Simulation summary

We ran r2SCAN on pyrochlore Ru₂Ca₂O₇ and found that its volume of the conventional unit cell (88 atoms) is 1060 Å³.

We ran HSE06 on Ga₃Zn₃N₅ (space group P2/m) and found that its volume of the conventional unit cell (Z = 2) is 255.2 Å³.

We ran r2SCAN on ScNbRu2 (space group Pmma) and found that its volume of the conventional unit cell is 128.6 Å³ and its number of formula units Z is 2.

We ran PET-OMat-S (machine-learned potential) on SrAg2Te2 (space group Fmmm) and found that its volume of the conventional unit cell (20 atoms) is 564.7 Å³ and its volume per atom is 28.23 Å³.

We ran rVV10 on W₆NbTaS₁₂Se₄ (space group Imm2) and found that its volume of the conventional unit cell is 940.3 Å³ and its number of formula units Z is 2.

When MgCl2 (space group I-42d) is calculated with r2SCAN (remark: doubtful: it relaxed to a cell whose proportions differ from the given one's by over 8%), the volume of the conventional unit cell is 346.2 Å³ and the number of atoms in the cell is 12.

We ran r2SCAN on kappa-Mo₄Hf₉As and found that its volume of the conventional unit cell (Z = 2) is 562.2 Å³.

When hexagonal lanthanum oxide (space group P3̄m1) is calculated with MS1, the volume of the conventional unit cell (Z = 1) is 82.12 Å³.

When YGdAl4 (space group F-43m) is calculated with AM05+U, the volume of the conventional unit cell (24 atoms) is 480.0 Å³ and the volume per atom is 20.00 Å³.

When Ti₄N₃ (space group Cmmm) is calculated with PET-OMAD-S (machine-learned potential), the volume of the conventional unit cell (14 atoms) is 146.8 Å³.

We ran rev-vdW-DF2 on ScBN₂ (space group P6̄m2) and found that its volume of the conventional unit cell is 43.82 Å³, its number of formula units Z is 1 and its volume per atom is 10.95 Å³.

When Cu₄PdU (space group F4̄3m) is calculated with PBEsol, the volume of the conventional unit cell (Z = 4) is 333.1 Å³ and the volume per atom is 13.88 Å³.

We ran GFN1-xTB (tight binding) on C2GeSi (space group R3m) and found that its volume of the conventional unit cell (hexagonal axes, 24 atoms) is 303.0 Å³.

We ran LDA on AgZnRh₄Sc₂B (space group I4mm) and found that its volume of the conventional unit cell (Z = 2) is 249.4 Å³.

When OsSe2 (space group Pa-3) is calculated with PET-OMAD-S (machine-learned potential), the volume of the conventional unit cell (Z = 4) is 209.0 Å³.

We ran r2SCAN on InNiGe (space group P4/mbm) and found that its volume of the conventional unit cell (12 atoms) is 195.2 Å³.

When AuIn₂ScO₆ (space group P1̄) is calculated with SCAN+rVV10, the volume of the conventional unit cell (Z = 1) is 120.2 Å³.

We ran r2SCAN on Co₁₅Ge₄Si₂₆ (space group C2/m) and found that its volume of the conventional unit cell (Z = 2) is 1148 Å³.

When WPt6Sn (space group P4/mmm) is calculated with MACE-MPA-0 (machine-learned potential), the volume of the conventional unit cell is 130.6 Å³ and the number of formula units Z is 1.

When Mg6Pd2Al (space group P-3m1) is calculated with HISS, the volume of the conventional unit cell (9 atoms) is 163.9 Å³ and the volume per atom is 18.21 Å³.

When As₂OSeS (space group P1) is calculated with SevenNet-0+D3(BJ) (machine-learned potential), the volume of the conventional unit cell (10 atoms) is 206.0 Å³.

We ran PBEsol on HfZrSe₄ (space group I4̄m2) and found that its volume of the conventional unit cell is 303.5 Å³, its number of formula units Z is 2 and its volume per atom is 25.29 Å³.

We ran r2SCAN+D3(BJ) on Ga₂CdZnCu₂S₆ (space group P1) and found that its volume of the conventional unit cell is 233.7 Å³ and its number of formula units Z is 1.

When Pt₆FeMn (space group Fm3̄m) is calculated with r2SCAN (remark: not the ground state), the volume of the conventional unit cell is 474.4 Å³ and the number of atoms in the cell is 32.

We ran r2SCAN+rVV10 on TlAgZrTe3 (space group P21/m) and found that its volume of the conventional unit cell is 358.1 Å³ and its number of formula units Z is 2.

We ran r2SCAN+U+rVV10 on O3-cobalt dioxide and found that its volume of the conventional unit cell (hexagonal axes, 9 atoms) is 89.28 Å³.

We ran rev-vdW-DF2 on SnGeSe3 (space group P-31m) and found that its volume of the conventional unit cell (10 atoms) is 261.2 Å³.

When MoPt2-type VPt2 (space group Immm) is calculated with r2SCAN, the volume of the conventional unit cell is 86.43 Å³, the number of formula units Z is 2 and the volume per atom is 14.40 Å³.

When InHf₃ (space group P6₃/mmc) is calculated with LDA, the volume of the conventional unit cell is 162.5 Å³ and the number of atoms in the cell is 8.

We ran r2SCAN+rVV10 on 2H-vanadium disulfide (space group P6₃/mmc) and found that its volume of the conventional unit cell (6 atoms) is 106.4 Å³.

When YK₂O₆Cl (space group Fm3̄m) is calculated with SCAN+rVV10, the volume of the conventional unit cell is 475.4 Å³ and the number of atoms in the cell is 40.

When hexagonal GaInO₃ (space group P6₃/mmc) is calculated with PBEsol, the volume of the conventional unit cell is 115.8 Å³, the number of formula units Z is 2 and the volume per atom is 11.58 Å³.